With r2SCAN+rVV10 with HSE06 band edges, we obtain for Ca incorporated on the Li sublattice in Li2HPO3·H2O [#14] (4e (0.19, 0.68, 0.61), μi from equilibrium with the host's decomposition phases) a charge-state +1 formation energy (EF at the VB maximum) of -2.16 eV, a charge-state 0 formation energy (EF at the VB maximum) of 4.25 eV and a charge-state -1 formation energy (EF at the VB maximum) of 8.87 eV.
With r2SCAN with HSE06 band edges, we obtain for F incorporated on the O sublattice in SnTa2O6 [#15] (Wyckoff site 8f, x = 0.07, y = 0.08, z = 0.59, optimal growth conditions for forming this defect) (remark: further charges may be stable) a charge-state +1 formation energy (EF at the VB maximum) of -1.18 eV and a charge-state 0 formation energy (EF at the VB maximum) of 1.43 eV.
With r2SCAN+rVV10 with HSE06 band edges, we obtain for the S vacancy in β-GaS (in the growth regime where the defect forms most readily) (remark: further charges may be stable) a charge-state 0 formation energy (EF at the VB maximum) of 1.60 eV, a charge-state -1 formation energy (EF at the VB maximum) of 3.29 eV and a charge-state -2 formation energy (EF at the VB maximum) of 5.44 eV.
With r2SCAN+rVV10 with HSE06 band edges, we obtain for N incorporated on the Se sublattice in Tl3BSe3 [#11] (4f (0.25, 0.58, 0.17), growth limit minimizing the defect's ΔHf) a charge-state +1 formation energy (EF at the VB maximum) of 3.91 eV and a charge-state -1 formation energy (EF at the VB maximum) of 4.33 eV.